Calculated properties

KGeTaO₅ (Pna2₁) by HSEsol -> cell volume V 975.4 Å³, number of formula units Z 8, volume per atom 15.24 Å³